Computed values

S₂SeTeZn₄ in Cm, lattice parameters set to Sn₄S₂SeTe values by PET-OMAD-S (machine-learned potential) => lowest zone-centre optic mode frequency (negative when imaginary) 34.69 cm⁻¹